EAM (force field) predicts that PtNi5 intermetallic (space group Pmmm, no. 47) has a unit-cell volume (Z = 1) of 67.84 Å³.
DFT-PBE gives CuPt-ordered GaAlAs2 a unit-cell volume (hexagonal axes) of 283.8 Å³, a number of formula units Z of 3 and a volume per atom of 23.65 Å³.
DFT-r2SCAN gives Sc6MgMn2 (space group Immm) a unit-cell volume of 805.3 Å³ and a number of atoms in the cell of 36.
vdW-DF3-opt1 gives Mg4Hg3S6Se (space group R3m, no. 160) a unit-cell volume (hexagonal axes, Z = 3) of 1026 Å³.
DFT-r2SCAN gives La6P5 (space group C2/m) a unit-cell volume (22 atoms) of 658.9 Å³.
r²SCAN+rVV10 predicts that NaCuInAlTe4 (space group I-4, no. 82) has a unit-cell volume of 506.9 Å³ and a number of formula units Z of 2.
r²SCAN+U predicts that lithium vanadium chloride (Li6VCl8) (space group Fm-3m, no. 225) has a unit-cell volume (Z = 4) of 1081 Å³ and a volume per atom of 18.01 Å³.
r²SCAN+rVV10 gives titanium platinum phosphide (Ti3PtP2) (space group Pnma, no. 62) a unit-cell volume of 721.4 Å³ and a number of formula units Z of 8.
DFT-r2SCAN predicts that scandium yttrium aluminum oxide (ScY2AlO6) (space group R3, no. 146) has a unit-cell volume (hexagonal axes, 30 atoms) of 363.6 Å³ and a volume per atom of 12.12 Å³.
DFT-r2SCAN gives TaAu5 intermetallic (space group C2/m, no. 12) a unit-cell volume (Z = 2) of 211.5 Å³.
DFT-r2SCAN gives Sc4Ir2Zn intermetallic (space group R-3m, no. 166) a unit-cell volume (hexagonal axes) of 398.6 Å³, a number of atoms in the cell of 21 and a volume per atom of 18.98 Å³.
r²SCAN+rVV10 gives graphite (C) (space group P6_3/mmc, no. 194) a unit-cell volume of 34.89 Å³ and a number of atoms in the cell of 4.
PET-OMat-S (machine-learned potential) predicts that SiC (space group I212121) has a unit-cell volume (Z = 8) of 178.9 Å³.
DFT-r2SCAN gives Pb5Br4F6 (space group I4/mmm, no. 139) a unit-cell volume of 644.1 Å³, a number of formula units Z of 2 and a volume per atom of 21.47 Å³.
HSE06+D3 predicts that In3Ga3SeS2Te3 (space group P1, no. 1) has a unit-cell volume (Z = 1) of 356.0 Å³ and a volume per atom of 29.67 Å³.
DFT-r2SCAN gives U2TcN2 (space group I4/mmm) a unit-cell volume (Z = 2) of 147.9 Å³.
DFT-PBEsol predicts that platinum lead antimonide (Pt3PbSb2) (space group Cmcm, no. 63) has a unit-cell volume (Z = 4) of 503.4 Å³.
r²SCAN+rVV10 predicts that VWS2Se2 (space group P3m1, no. 156) has a unit-cell volume of 115.0 Å³ and a number of atoms in the cell of 6.
DFT-PBEsol gives Ag3Pb3AuBi (space group Pmm2) a unit-cell volume (8 atoms) of 188.6 Å³.
DFT-r2SCAN gives W2Mo intermetallic (space group P-3m1, no. 164) a unit-cell volume of 47.49 Å³ and a number of atoms in the cell of 3.
DFT-r2SCAN predicts that copper zinc gallium sulfide (CuZn2GaS4) (space group I-4, no. 82) has a unit-cell volume of 305.0 Å³ and a number of formula units Z of 2.
DFT-PBEsol predicts that FePt intermetallic (space group R-3m, no. 166) has a unit-cell volume (hexagonal axes, 6 atoms) of 81.16 Å³.
CHGNet 0.3.0 (machine-learned potential) predicts that zinc oxide (ZnO) (space group R3m, no. 160) has a unit-cell volume (hexagonal axes, 24 atoms) of 297.6 Å³.
DFT-PBE gives La4N2Se3 (space group Pnnm, no. 58) a unit-cell volume (Z = 2) of 472.9 Å³.
r²SCANh gives tin fluoride (SnF2) (space group Fm-3m, no. 225) a unit-cell volume of 196.8 Å³ and a number of formula units Z of 4.
PET-OMat-S (machine-learned potential) gives CaTl2SiSe4 (space group I-42m, no. 121) a unit-cell volume of 466.9 Å³, a number of atoms in the cell of 16 and a volume per atom of 29.18 Å³.
PET-MAD-S 1.6 (machine-learned potential) predicts that Cu4BiP3S4 (space group Pm, no. 6) has a unit-cell volume of 228.2 Å³, a number of formula units Z of 1 and a volume per atom of 19.02 Å³.
MACE-MPA-0 (machine-learned potential) gives Pt4Ni3Pd3Cu2 intermetallic (space group I4/mmm, no. 139) a unit-cell volume (24 atoms) of 333.6 Å³.
DFT-PBEsol gives SrEuMg2Bi4 intermetallic (space group Cmcm, no. 63) a unit-cell volume of 953.2 Å³, a number of formula units Z of 4 and a volume per atom of 29.79 Å³.
DFT-HSE06 gives NbMo4Pt2Ru intermetallic (space group P-4m2, no. 115) a unit-cell volume (Z = 1) of 123.5 Å³.
DFT-PBE predicts that CaCdIn10 intermetallic (space group P6/mmm, no. 191) has a unit-cell volume (Z = 1) of 360.6 Å³ and a volume per atom of 30.05 Å³.
DFT-PBEsol gives ordered KTaSe0.5S1.5 (space group P3m1, no. 156) a unit-cell volume (8 atoms) of 159.8 Å³.